DFT results

compound  symmetry  theory  result
trigonal V₄Ga₂GeC  P3̄m1, No. 164  SevenNet-l3i5 (machine-learned potential)  unit-cell volume 107.0 Å³; number of atoms in the cell 8
hexagonal tantalum tungsten carbide (TaWC₂)  P6₃/mmc, No. 194  r²SCAN  unit-cell volume (8 atoms) 85.44 Å³